Computed values

We ran DFT (r2SCAN) on Al_Zn× (4-fold site) in Sr₂Zn₃Al₅ (P4̄m2) (30-atom cell) and found that its mean outward relaxation of the nearest neighbours around the defect is 0.027 Å and its maximum displacement of a host atom from its unrelaxed position is 0.036 Å.
When V_S× (site 1 of 4) in W₂MoReS₈ (Imm2) (24-atom cell) is calculated with r²SCAN+rVV10, the mean outward relaxation of the nearest neighbours around the defect is 0.058 Å and the maximum displacement of a host atom from its unrelaxed position is 0.175 Å.
We ran DFT (r2SCAN) on Mg_Cr× in Mg₂Cr₃GaS₈ (R3̄m) (28-atom cell) (remark: not the ground state) and found that its mean outward relaxation of the nearest neighbours around the defect is 0.108 Å and its maximum displacement of a host atom from its unrelaxed position is 0.120 Å.
We ran DFT (r2SCAN) on Al_Ge× (site 1 of 2) in La₂AuAl₆Ge₄ (R3̄m) (52-atom cell) and found that its mean outward relaxation of the nearest neighbours around the defect is -0.020 Å and its maximum displacement of a host atom from its unrelaxed position is 0.033 Å.
When V_Si× in YNi₂SiP (I4mm) (25-atom cell) is calculated with DFT (r2SCAN), the mean outward relaxation of the nearest neighbours around the defect is 0.052 Å and the maximum displacement of a host atom from its unrelaxed position is 0.061 Å.
When a neutral Zr vacancy in Zr2Co6B (Fm-3m) (36-atom cell) is calculated with DFT (r2SCAN), the mean outward relaxation of the nearest neighbours around the defect is -0.060 Å and the maximum displacement of a host atom from its unrelaxed position is 0.075 Å.
When Te_At× (5-fold site) in Rb₂TeAt₆ (I4/m) (36-atom cell) is calculated with DFT (r2SCAN), the mean outward relaxation of the nearest neighbours around the defect is -0.218 Å and the maximum displacement of a host atom from its unrelaxed position is 0.218 Å.
When Ga_Al× (site 5 of 5) in ordered Ga₀.₁₂₅Al₀.₈₇₅N (Amm2) (64-atom cell) is calculated with DFT (r2SCAN), the mean outward relaxation of the nearest neighbours around the defect is 0.044 Å and the maximum displacement of a host atom from its unrelaxed position is 0.057 Å.
We ran DFT (r2SCAN) on Ta_V× in ordered VTa₀.₅Nb₀.₅O₄ (Immm) (36-atom cell) and found that its mean outward relaxation of the nearest neighbours around the defect is -0.035 Å and its maximum displacement of a host atom from its unrelaxed position is 0.127 Å.
We ran DFT (r2SCAN) on V_In× (site 2 of 2) in CuIn₂Se₃Cl (P1) (35-atom cell) and found that its mean outward relaxation of the nearest neighbours around the defect is -0.403 Å and its maximum displacement of a host atom from its unrelaxed position is 1.200 Å.
We ran DFT (r2SCAN) on V_Sn× in PbCdSn₂Se₄ (Pmmm) (32-atom cell) and found that its mean outward relaxation of the nearest neighbours around the defect is 0.075 Å and its maximum displacement of a host atom from its unrelaxed position is 0.115 Å.
When a neutral Cr-on-Al antisite in Cr6AlP (Pm-3) (32-atom cell) is calculated with DFT (r2SCAN), the mean outward relaxation of the nearest neighbours around the defect is -0.020 Å and the maximum displacement of a host atom from its unrelaxed position is 0.021 Å.
We ran DFT (r2SCAN) on V_Mg× (site 3 of 3) in ordered SrMg₂Sn₀.₅Ge₁.₅ (P4̄m2) (30-atom cell) and found that its mean outward relaxation of the nearest neighbours around the defect is -0.278 Å and its maximum displacement of a host atom from its unrelaxed position is 0.720 Å.
When V_Sc× (site 1 of 2) in ordered Sc₀.₆₂₅In₀.₃₇₅N (Pmmm) (32-atom cell) is calculated with DFT (r2SCAN), the mean outward relaxation of the nearest neighbours around the defect is 0.172 Å and the maximum displacement of a host atom from its unrelaxed position is 0.183 Å.
When Si_Ge× in ordered Sn₀.₁₂₅Ge₀.₂₅Si₀.₆₂₅ (I4̄2m) (32-atom cell) is calculated with DFT (r2SCAN), the mean outward relaxation of the nearest neighbours around the defect is -0.035 Å and the maximum displacement of a host atom from its unrelaxed position is 0.035 Å.
We ran DFT (r2SCAN) on V_Se× (next to 3 Cd and 1 Zn) in MgCdZnSe₃ (P3m1) (48-atom cell) and found that its mean outward relaxation of the nearest neighbours around the defect is -0.321 Å and its maximum displacement of a host atom from its unrelaxed position is 0.557 Å.
We ran DFT (r2SCAN) on V_Au× (site 3 of 3) in ordered SrAu₂In₀.₅Ga₁.₅ (P4̄m2) (30-atom cell) and found that its mean outward relaxation of the nearest neighbours around the defect is -0.113 Å and its maximum displacement of a host atom from its unrelaxed position is 0.429 Å.
We ran DFT (r2SCAN) on a neutral Sn vacancy in BaPd2SnSb (P4/nmm) (30-atom cell) and found that its mean outward relaxation of the nearest neighbours around the defect is 0.095 Å and its maximum displacement of a host atom from its unrelaxed position is 0.113 Å.
We ran hybrid DFT (HSE06) on a neutral Te vacancy (next to 2 Cd and 2 Pb) in PbCd5S3Te3 (Cm) (36-atom cell) and found that its mean outward relaxation of the nearest neighbours around the defect is -0.635 Å and its maximum displacement of a host atom from its unrelaxed position is 1.137 Å.
When V_Ni× (site 1 of 4) in Sc₃Ni₈Sn (Cm) (36-atom cell) is calculated with DFT (r2SCAN), the mean outward relaxation of the nearest neighbours around the defect is -0.036 Å and the maximum displacement of a host atom from its unrelaxed position is 0.045 Å.
When V_Fe× (next to 11 Fe and 3 Sn) in Fe₅Sn (P3̄m1) (36-atom cell) is calculated with DFT-PBEsol, the mean outward relaxation of the nearest neighbours around the defect is -0.073 Å and the maximum displacement of a host atom from its unrelaxed position is 1.110 Å.
When Cl_N× in RbNiC₂N₂Cl (I4/mmm) (28-atom cell) is calculated with DFT (r2SCAN), the mean outward relaxation of the nearest neighbours around the defect is 0.159 Å and the maximum displacement of a host atom from its unrelaxed position is 0.281 Å.
When a neutral Ag-on-I antisite (site 2 of 2) in AgGaBr2I2 (P1) (30-atom cell) is calculated with hybrid DFT (HSE06), the mean outward relaxation of the nearest neighbours around the defect is -0.689 Å and the maximum displacement of a host atom from its unrelaxed position is 0.950 Å.
We ran DFT (r2SCAN) on Si_Ga× in Y₃NiGa₃Si₂ (P31m) (27-atom cell) and found that its mean outward relaxation of the nearest neighbours around the defect is -0.037 Å and its maximum displacement of a host atom from its unrelaxed position is 0.097 Å.